Calculated properties

CaO6TeTi (P312); r2SCAN; mean Bader effective charge QB of Ca: 1.69 e; mean Bader effective charge QB of Ti: 2.36 e; mean Bader effective charge QB of Te: 3.45 e; mean Bader effective charge QB of O: -1.25 e
B2NiTaV (Imm2); r2SCAN; K0: 282 GPa
RhSiY (Pnma), (101) slab, outermost layer Y2Si, subsurface Rh; r2SCAN; surface energy per unit area: 1.25 J m-2
ordered Ba0.5Ca0.5O (Pnma); r2SCAN; percent change in lattice parameter a per 1% change in volume: 0.29; percent change in lattice parameter b per 1% change in volume: 0.40; Δc/c0 in percent at a ΔV/V0 of 1%: 0.31
Cl4Th (I4_1/a), positive charge carriers (holes); r²SCAN with spin–orbit coupling; Seebeck coefficient S at T = 900 K and doping concentration 1e+18 cm⁻³: 699 μV K⁻¹; Seebeck coefficient S at T = 900 K and doping concentration 1e+19 cm⁻³: 501 μV K⁻¹; Seebeck coefficient S at T = 900 K and doping concentration 1e+20 cm⁻³: 309 μV K⁻¹; Seebeck coefficient S at T = 900 K and doping concentration 1e+21 cm⁻³: 150 μV K⁻¹
Al2Au2Sr (P4/nmm), (100) slab, 8.9 Å slab; r²SCAN+SOC; DOS within ~0.2 eV of EF: 0.486 states/eV per atom
Ba2Co4O11Pr2 (P2/m); r²SCAN+U; 46 component of the elastic stiffness tensor in Voigt notation: -0.6 GPa
cubic RbGeI3(110) on top of cubic Ge(100), coincidence cell 4; r²SCAN+rVV10; W_sep: 0.682 J m-2; shortest distance across the interface: 2.62 Å; interface dipole (ID): -0.0776 eV
AgHf4Pd (P4/mmm); the Boltzmann equation for a metal (r²SCAN, scaled by Ziman's formula, with PBEsol's spin-orbit correction); phonon-limited resistivity at 77 K from the Ziman formula (r2SCAN, including any spin-orbit correction): 7.25 μΩ cm
AuCaCd (Pnma); r2SCAN (remark: metallic, and in good metals electrons carry most of the heat); Pugh's ratio B/G: 2.69; P-wave velocity VP: 3.33 km s⁻¹; shear sound velocity: 1.66 km s⁻¹; vm: 1.86 km s⁻¹; ΘD: 194 K; minimum lattice thermal conductivity: 0.45 W/mK
MoNbS3Se (P3m1), -0.75% axial strain in the [11-20] direction; r²SCAN+D3(BJ); atomic volume: 19.2 A^3/atom
delafossite CuO2Sm, (01-12) slab, outermost layer O, subsurface SmCu, from the bulk band edges; HSE06 (remark: 4f levels left out); CBM depth below vacuum: 1.64 eV
Cd2MgO6W (P2_1/c); r2SCAN; atomic volume: 11.4 A^3/atom
MgPdRhY (F-43m); HSE06 (remark: doubtful: it includes the strain energy of another functional's geometry); enthalpy of formation: -0.89 eV/atom
Ir5Ru4 (I4/mmm); r2SCAN; 11 component of the elastic stiffness tensor in Voigt notation: 709 GPa; 12 component of the elastic stiffness tensor in Voigt notation: 140 GPa; 13 component of the elastic stiffness tensor in Voigt notation: 239 GPa; 33 component of the elastic stiffness tensor in Voigt notation: 612 GPa; 44 component of the elastic stiffness tensor in Voigt notation: 292 GPa; 66 component of the elastic stiffness tensor in Voigt notation: 189 GPa
alpha-Fe2O3 (R-3c); HSEsol; K0: 233 GPa [expt.: bulk modulus 203 GPa (hematite, 298 K)]